DFT results

Sr2YRhO6 [P21/c] was studied in r2SCAN, where its bulk/shear modulus ratio equals 2.45, its longitudinal acoustic velocity equals 6.36 km s⁻¹, its shear-wave speed cs equals 3.27 km s⁻¹, its mean sound speed equals 3.66 km s⁻¹, its θ_Debye equals 457 K and its κ_min equals 1.3 W m-1 K-1.